First-principles data

- Ba5(BO3)3Br (space group C2221): DFT (r2SCAN) enthalpy of formation -3.0 eV/atom
- orthorhombic Freon 13 (space group Cmc21, No. 36): r²SCAN+rVV10 enthalpy of formation -1.6 eV/atom
- tetragonal Zn3P2(100) deposited on cubic GaN(110): r²SCAN+rVV10 work of separation 1.50 J m⁻², shortest interfacial contact distance 1.77 Å, interfacial dipole 0.53 eV
- monoclinic BiF7Ge (space group P21, No. 4): DFT (r2SCAN) Pugh's ductility index (B/G) 1.44, P-wave velocity V_P 3.84 km/s, v_t 2.30 km/s, average sound speed v_avg 2.55 km/s, T_D 314 K, κ_min 0.81 W/(m K)
- monoclinic ZrO2 (space group P21/c), F on O's site next to F on O's site: hybrid DFT (HSE06) (remark: shallow levels aren't counted) maximum stable defect charge q 2 e, most negative thermodynamically stable charge state 0 e
- monoclinic GdO24Y15 (space group C2, No. 5), 300 K: DFT (r2SCAN) lattice heat conductivity 11 W/(m K), isotopically pure lattice thermal conductivity 11 W/(m K), lattice thermal conductivity at a crystallite size of 100 nm 5.4 W/(m K), lattice thermal diffusivity (D_lat) 5.0 mm²/s, isochoric volumetric heat capacity 2.24 MJ/(m³ K), heat-capacity-weighted anharmonic linewidth-to-frequency ratio in percent 1.3
- monoclinic InZr2 (001) surface (space group C2/m, No. 12), t_film = 13.8 Å: DFT (r2SCAN) vacuum work function 3.6 eV
- monoclinic GeSiSn2 (space group C2, No. 5), uniaxially strained by +2.4% along [100]: DFT (r2SCAN) atomic volume 28 Å3/atom